DFT results

Within r2SCAN, Zn<sub>2</sub>TiO<sub>4</sub> (1 0 0) (P4<sub>3</sub>22, #95) (terminated by half a plane of Zn, with 2 O beneath, from the bulk band edges) is found to have a surface IP of 5.73 eV.

Within r²SCAN+D3(BJ)-ATM+SOC, CsAg<sub>2</sub>Cl<sub>2</sub>I (P2<sub>1</sub>/m, #11) is found to have a calculated E<sub>g</sub> of 2.58 eV.